Simulation summary

Al2Ga2In2PN5 in C2 | r²SCAN | unit cell volume: 654.3 Å³ | number of atoms in the cell: 48
PtFe2Ti3 in P4/mmm | PET-OMat-S (machine-learned potential) | conventional cell volume: 83.10 Å³ | number of atoms in the cell: 6
MgLa2GeO6 in P2_1/c | GGA-PBEsol | conventional cell volume: 233.4 Å³ | number of formula units Z: 2
GeSi2N4 in Pm | MACE-MPA-0+D3(BJ) (machine-learned potential) | volume of the conventional unit cell (Z = 2): 154.8 Å³
C10H6In2F4N4 in C2/m | HSE06+D3 | conventional cell volume (52 atoms): 674.5 Å³
Li3Sb in P4/mmm | DFT-LDA | volume of the conventional unit cell: 69.72 Å³ | number of formula units Z: 1
ordered FrLiZn0.5Hg0.5Se2 in C222 | PET-MAD-S 1.6 (machine-learned potential) | unit cell volume (20 atoms): 576.3 Å³
VInRbO4 in Imm2 | PBE+U | cell volume V: 587.7 Å³ | number of formula units Z: 4